Simulation summary

When Ag3BrCl2 [Cc] is calculated with r2SCAN+rVV10, the dNN(Ag–Cl) is 2.59 Å and the dNN(Ag–Br) is 2.72 Å. When ZrRh5In4 [P4/mmm] is calculated with r2SCAN, the dNN(Zr–Rh) is 2.77 Å and the dNN(Rh–In) is 2.78 Å. When SrAl2H2 [P-3m1] is calculated with r2SCAN, the dNN(Al–H) is 1.70 Å and the dNN(Sr–H) is 2.66 Å. We ran r2SCAN+rVV10 on Zr6RuCl15 [Im-3m] and found that its dNN(Zr–Ru) is 2.53 Å and its dNN(Zr–Cl) is 2.56 Å.